Computed values

QSGW with the vertex predicts that orthorhombic BeSiN2 (Pna21) has a band gap by QSGW with the vertex of 7.85 eV and a least direct gap by QSGW with the vertex of 8.02 eV.

QSGW with the vertex gives In2(CN2)3 (R-3c) a band gap by QSGW with the vertex of 4.87 eV and a least direct gap by QSGW with the vertex of 4.87 eV.